Simulation summary

NaAlHfO4 (sodium aluminum hafnium oxide) in Pnma | hybrid DFT (HSE06) | cell volume V (Z = 4): 332.6 Å³ | volume per atom: 11.88 Å³
Pb2CoZnS4 (lead cobalt zinc sulfide) in P4/mmm | DFT-PBEsol | conventional cell volume (8 atoms): 192.3 Å³
Ba3O2P2Se6 in P-3m1 | DFT (LDA) | volume of the unit cell (13 atoms): 338.8 Å³
ScInSiGeO7 in P1 | DFT-PBE | conventional cell volume (Z = 1): 139.1 Å³ | volume per atom: 12.64 Å³
FeB-type HfSi in Pnma | hybrid DFT (HSE06) | unit cell volume: 135.9 Å³ | number of atoms in the cell: 8
YTiGe3 (yttrium titanium germanide) in P6_3/mmc | DFT (r2SCAN) | unit cell volume: 192.7 Å³ | number of atoms in the cell: 10
MnMoP2 (manganese molybdenum phosphide) in P6_3/mmc | DFT-PBEsol | unit-cell volume: 104.6 Å³ | number of formula units Z: 2
Mn7OsRu8Sn8 intermetallic in I4/mmm | DFT-PBE | conventional cell volume: 865.0 Å³ | number of atoms in the cell: 48 | volume per atom: 18.02 Å³